r2SCAN predicts that Sr<sub>2</sub>P<sub>2</sub>S<sub>6</sub> (space group P2<sub>1</sub>/c) (T = 600 K) has a lattice thermal conductivity (a) of 0.86 W/(m K), a lattice thermal conductivity (b) of 0.90 W/(m K) and a lattice thermal conductivity (c) of 1.0 W/(m K).
r2SCAN gives SrPdGa<sub>2</sub>Si (space group Imm2) an absorption of a small sphere in water (400 to 700 nm) of 14 μm²/μm³ and an absorption of a small sphere in water (700 to 1350 nm) of 7.4 μm²/μm³.
r2SCAN gives ordered CaHf<sub>0.5</sub>Zr<sub>0.5</sub>N<sub>2</sub> (space group I-4m2) a net magnetic moment of 0.00 μB per atom.
r2SCAN gives VTl<sub>2</sub>F<sub>4</sub> (space group I4/mmm) ((110) in-plane biaxial strain of -2%) a lattice constant a of 4.144 Å, a lattice constant c of 13.67 Å, a density of 7.583 g/cm³, a mean distance to the nearest neighbour of 2.249 Å, a shortest distance from V to its first shell of neighbours of 2.060 Å and a longest distance from V to its first shell of neighbours of 2.072 Å.
r2SCAN predicts that ScZrRuRh (space group P4mm) has a field gradient Vzz (Rh) of -4.38 ×10²¹ V/m² and a field gradient's asymmetry (Rh) of 0.00.
r2SCAN+rVV10 predicts that Rb<sub>4</sub>Tb<sub>3</sub>BiS<sub>8</sub> (space group R-3m) has a hole mass (in the ab plane) of 1.1 m_e and a hole mass (along c) of 9.0 m_e.
r2SCAN+rVV10 with HSE06 band edges gives the SnSb<sub>2</sub>Te<sub>4</sub>(0001)/Rb<sub>2</sub>PtC<sub>2</sub>(10-10) heterointerface a valence offset (film less substrate) of -0.256 eV and a conduction offset (film less substrate) of -1.53 eV.
r2SCAN gives FeCo<sub>6</sub>Zn (space group P-6m2) a field gradient Vzz (Fe) of 0.34 ×10²¹ V/m², a field gradient's asymmetry (Fe) of 0.00, a field gradient Vzz (Zn) of -0.19 ×10²¹ V/m², a field gradient's asymmetry (Zn) of 0.00, a quadrupole coupling size (Zn) of 0.548 MHz and a highest NQR line (Zn) of 0.164 MHz.
r2SCAN predicts that Sc<sub>4</sub>SiCBi (space group Cmcm) has a plasma frequency of 2.22 eV, a rms Fermi velocity of 2.33 ×10⁵ m/s, a resistivity times mean free path of 25.3 ×10⁻¹⁶ Ω m², a lowest plasma frequency of 2.10 eV, a highest plasma frequency of 2.30 eV and a resistivity times mean free path along best axis of 23.3 ×10⁻¹⁶ Ω m².
r2SCAN predicts that Ti<sub>6</sub>TaAl<sub>5</sub> (space group Cmmm) has a shear modulus of 47.9 GPa, a Young's modulus of 128 GPa, a Poisson ratio of 0.33, a density of 5.13 g/cm³, a hydrostatic bulk modulus of 127 GPa and a universal anisotropy index of 6.7.
r2SCAN gives CsRbNiBr5 (space group Imm2) a net magnetic moment of 0.12 μB per atom.
r2SCAN+rVV10 gives Y<sub>4</sub>CuTeSe<sub>2</sub> (space group P2/m) an interband ε2 (0.5 eV) of 35, an interband ε2 (0.75 eV) of 32, an interband ε2 (1 eV) of 24, an interband ε2 (1.25 eV) of 15, an interband ε2 (1.5 eV) of 11 and an interband ε2 (2 eV) of 7.0.
PBEsol gives ZrTaV<sub>4</sub> (space group F-43m) a volume of 15.2 Å³ per atom.
r2SCAN+rVV10 predicts that the (10-13) Si<sub>3</sub>Te<sub>2</sub>Se surface (space group P-3m1) has a surface energy of 0.37 J/m².
r2SCAN+rVV10 shifted to the HSE06 gap predicts that C8H12Cl2N2O2 (space group P-1) has a refractive index at long wavelengths of 1.67, an electronic permittivity of 2.77, a refractive index at 589 nm of 1.69, a birefringence at long wavelengths of 0.136, a birefringence at 589 nm of 0.148 and a Abbe number of 43.
HISS predicts that ordered PbSnSe<sub>0.5</sub>STe<sub>0.5</sub> (space group Cm) has an energy of mixing from Pb2Sn2S3Te and Pb2Sn2Se3Te in the Cm structure of -1.166 meV/atom.
r2SCAN gives G-La<sub>2</sub>Si<sub>2</sub>O<sub>7</sub> (T = 600 K) a lattice thermal conductivity of 1.1 W/(m K), an isotopically pure lattice thermal conductivity of 1.1 W/(m K), a lattice thermal conductivity in 100 nm grains of 1.0 W/(m K), a lattice thermal diffusivity of 0.43 mm²/s, an isochoric heat capacity of 2.57 MJ/(m³ K) and a heat capacity weighted anharmonic linewidth percent of frequency of 6.3.
HSE06 with spin–orbit coupling predicts that CB electrons in BeP<sub>2</sub> (space group C2/c) has a highest power factor over relaxation time (300 K) of 14 ×10¹⁰ W/(m K² s), a highest power factor over relaxation time (600 K) of 39 ×10¹⁰ W/(m K² s) and a highest power factor over relaxation time (900 K) of 66 ×10¹⁰ W/(m K² s).
r2SCAN+rVV10 predicts that indium nitride (11-20)/bismuth oxyselenide (101) has a work of separation of 1.02 J/m², a shortest distance across of 2.15 Å and an interface dipole of 0.838 eV.
r2SCAN gives Sr<sub>2</sub>YF<sub>8</sub> (space group P-1) a shear modulus of 29.0 GPa, a Young's modulus of 74.6 GPa, a Poisson ratio of 0.29, a density of 4.57 g/cm³, a hydrostatic bulk modulus of 48.0 GPa and a universal anisotropy index of 3.2.
r2SCAN predicts that ordered LiVSe<sub>1.5</sub>S<sub>0.5</sub> (space group P3m1) has a mean Bader basin volume (Li) of 3.6 Å³, a mean Bader basin volume (V) of 10.6 Å³, a mean Bader basin volume (Se) of 27.7 Å³ and a mean Bader basin volume (S) of 25.4 Å³.
r2SCAN predicts that the (112) Cs<sub>3</sub>CoF<sub>5</sub> surface (space group I4/mcm) has a surface energy of 0.26 J/m².
r2SCAN+rVV10 and r2SCAN gives hexagonal GeSb<sub>2</sub>Te<sub>4</sub> a mean electronic permittivity of 43.21.
r2SCAN+rVV10 predicts that Pm-3m ThTe(110) on Pnma CsPbBr3(010) has a shortest distance across of 2.95 Å.